DFT results

SrAgAl (space group Pnma, no. 62) was studied in r²SCAN, where its DOS at the Fermi level equals 0.35 per eV per atom.
Ta2Ru5GaB2 (space group P4/mbm, no. 127) was studied in r²SCAN, where its DOS at the Fermi level equals 0.35 per eV per atom.
Y2Fe5C4 (space group Fmmm, no. 69) was studied in r²SCAN, where its DOS at the Fermi level equals 0.49 per eV per atom.
La6Co13Tl (space group I4/mcm, no. 140) was studied in r²SCAN, where its DOS at the Fermi level equals 0.68 per eV per atom.
Within r²SCAN, ScCuIn2 (space group I4/mmm, no. 139) is found to have a DOS at the Fermi level of 0.29 per eV per atom.
Within r2SCAN+rVV10, TaNb2Se2S4 (space group P3m1, no. 156) is found to have a DOS at the Fermi level of 0.45 per eV per atom.
Sc5Cu2Sb (space group I4/mcm, no. 140) was studied in r²SCAN, where its DOS at the Fermi level equals 1.03 per eV per atom.
Within r²SCAN, BaAg4Al9 (space group I4/mcm) is found to have a DOS at the Fermi level of 0.39 per eV per atom.
Within r²SCAN, Nb4P3 (space group Cmcm, no. 63) is found to have a DOS at the Fermi level of 0.44 per eV per atom.
Within r²SCAN, CeCuGe (space group P63/mmc) is found to have a DOS at the Fermi level of 0.29 per eV per atom.
Within r2SCAN+rVV10, SbAs2Se6 (space group C2/c, no. 15) is found to have a DOS at the Fermi level of 0.28 per eV per atom.
Within r²SCAN, Ca2Ir2In3 (space group C2/m, no. 12) is found to have a DOS at the Fermi level of 0.44 per eV per atom.
Ta4NbCr (space group P4/mmm, no. 123) was studied in r²SCAN, where its DOS at the Fermi level equals 1.08 per eV per atom.
Pd2InTe (space group P21/c, no. 14) was studied in r²SCAN, where its DOS at the Fermi level equals 0.28 per eV per atom.
Ca3Cu2Si4 (space group C2/m, no. 12) was studied in r²SCAN, where its DOS at the Fermi level equals 0.36 per eV per atom.
Within r2SCAN+rVV10, Sr2AgAuBi2 (space group P-6m2, no. 187) is found to have a DOS at the Fermi level of 0.037 per eV per atom.
BaPtBiAs (space group Cmcm, no. 63) was studied in r2SCAN+rVV10, where its DOS at the Fermi level equals 0.38 per eV per atom.
Ca3Ag7Ge4 (space group C2/m, no. 12) was studied in r²SCAN, where its DOS at the Fermi level equals 0.33 per eV per atom.
CaRhPdGe2 (space group I-4m2, no. 119) was studied in r²SCAN, where its DOS at the Fermi level equals 0.53 per eV per atom.
Within r²SCAN, Nb (niobium) (space group Fddd, no. 70) is found to have a DOS at the Fermi level of 1.08 per eV per atom.
Within r2SCAN+rVV10, La8SnSb5 (space group I-4, no. 82) is found to have a DOS at the Fermi level of 1.09 per eV per atom.
CsCl-type ScPd was studied in r²SCAN, where its DOS at the Fermi level equals 0.60 per eV per atom.
ScZnGaAl (space group Pmmm) was studied in r²SCAN, where its DOS at the Fermi level equals 0.27 per eV per atom.
Within r2SCAN+rVV10, MnZr4Te8 (space group C2/m, no. 12) is found to have a DOS at the Fermi level of 0.34 per eV per atom.